Computed values

| Crystal | Symmetry | Method | Result |
|---|---|---|---|
| ordered Cs1.5K0.5TeO4 | #164 | DFT-r2SCAN | average net Bader charge per Cs atom 0.89 e; average net Bader charge per K atom 0.89 e; average net Bader charge per Te atom 3.11 e; average net Bader charge per O atom -1.22 e |
| La6Sb3TeSe2 | C2/m | r²SCAN+rVV10 | average net Bader charge per La atom 1.57 e; average net Bader charge per Sb atom -1.68 e; average net Bader charge per Te atom -1.39 e; average net Bader charge per Se atom -1.48 e |
| RbK2PuBr6 | P21/c | r²SCAN+U | average net Bader charge per Rb atom 0.85 e; average net Bader charge per K atom 0.87 e; average net Bader charge per Pu atom 1.96 e; average net Bader charge per Br atom -0.76 e |
| Ba3Rh2In3 | #63 | DFT-r2SCAN | average net Bader charge per Ba atom 1.13 e; average net Bader charge per Rh atom -1.20 e; average net Bader charge per In atom -0.33 e |
| Sc4MgIr5 | P4/mmm | DFT-r2SCAN | average net Bader charge per Sc atom 1.63 e; average net Bader charge per Mg atom 1.62 e; average net Bader charge per Ir atom -1.62 e |
| Ta3Zn4 | I4/mmm | DFT-r2SCAN | average net Bader charge per Ta atom 0.38 e; average net Bader charge per Zn atom -0.28 e |
| Ba2MgPt4Ga3 | P-4m2 | DFT-r2SCAN | average net Bader charge per Ba atom 1.29 e; average net Bader charge per Mg atom 1.53 e; average net Bader charge per Pt atom -1.34 e; average net Bader charge per Ga atom 0.42 e |
| BaCu4SeS2 | P4/mmm | DFT-r2SCAN | average net Bader charge per Ba atom 1.41 e; average net Bader charge per Cu atom 0.42 e; average net Bader charge per Se atom -0.84 e; average net Bader charge per S atom -1.13 e |
| LiPuO2(AsO4) | #2 | DFT-r2SCAN | average net Bader charge per Li atom 0.92 e; average net Bader charge per Pu atom 2.79 e; average net Bader charge per As atom 2.85 e; average net Bader charge per O atom -1.09 e |
| Na2RhCuH6 | #164 | DFT-r2SCAN | average net Bader charge per Na atom 0.86 e; average net Bader charge per Rh atom 0.01 e; average net Bader charge per Cu atom 0.37 e; average net Bader charge per H atom -0.35 e |
| Y6Mg23Pt | #225 | DFT-r2SCAN | average net Bader charge per Y atom 1.42 e; average net Bader charge per Mg atom -0.25 e; average net Bader charge per Pt atom -2.82 e |
| GaAlTe2 | P-6m2 | r²SCAN+rVV10 | average net Bader charge per Ga atom 0.49 e; average net Bader charge per Te atom -0.92 e |
| Hf6Co2Pt | #71 | DFT-r2SCAN | average net Bader charge per Hf atom 1.12 e; average net Bader charge per Co atom -2.03 e; average net Bader charge per Pt atom -2.66 e |
| NaUVO6 | P21/c | DFT-r2SCAN | average net Bader charge per Na atom 0.92 e; average net Bader charge per U atom 3.05 e; average net Bader charge per V atom 2.28 e; average net Bader charge per O atom -1.04 e |
| ScRu3Ga4 | Pmma | DFT-r2SCAN | average net Bader charge per Sc atom 1.48 e; average net Bader charge per Ru atom -0.78 e; average net Bader charge per Ga atom 0.21 e |
| Y2Pt4ZnSn3 | #115 | DFT-r2SCAN | average net Bader charge per Y atom 1.82 e; average net Bader charge per Pt atom -1.33 e; average net Bader charge per Zn atom 0.32 e; average net Bader charge per Sn atom 0.46 e |
| YCuZn | P-62m | DFT-r2SCAN | average net Bader charge per Y atom 1.60 e; average net Bader charge per Cu atom -1.11 e; average net Bader charge per Zn atom -0.49 e |
| HfZrC | #12 | DFT-r2SCAN | average net Bader charge per Hf atom 1.06 e; average net Bader charge per Zr atom 1.27 e; average net Bader charge per C atom -2.33 e |
| LaNi2GaN | #63 | DFT-r2SCAN | average net Bader charge per La atom 1.70 e; average net Bader charge per Ni atom -0.10 e; average net Bader charge per Ga atom -0.02 e; average net Bader charge per N atom -1.49 e |
| MgV4AlC2 | #187 | DFT-r2SCAN | average net Bader charge per V atom 0.69 e; average net Bader charge per Al atom -0.35 e; average net Bader charge per C atom -1.84 e |
| MgRhP | #189 | DFT-r2SCAN | average net Bader charge per Mg atom 1.67 e; average net Bader charge per Rh atom -0.54 e; average net Bader charge per P atom -1.13 e |
| Ba3Ag4Al4 | #63 | DFT-r2SCAN | average net Bader charge per Ba atom 1.19 e; average net Bader charge per Ag atom -1.53 e; average net Bader charge per Al atom 0.63 e |
| LaRhPdSn | #187 | DFT-r2SCAN | average net Bader charge per La atom 1.54 e; average net Bader charge per Rh atom -0.92 e; average net Bader charge per Pd atom -0.80 e; average net Bader charge per Sn atom 0.18 e |
| KZrCl14 | #1 | r²SCAN+rVV10 | average net Bader charge per K atom 0.88 e; average net Bader charge per Zr atom 2.43 e; average net Bader charge per Cl atom -0.24 e |